SrMgCd2O4 (Pmn21) was studied in r²SCAN, where its hydrostatic piezoelectric coefficient equals 9.0 pC/N, its least principal strain coefficient in a field along the polar axis equals -28.6 pC/N, its largest piezoelectric shear coefficient equals 63.6 pC/N and its largest coupling of a shear thickness vibration equals 43.6 %.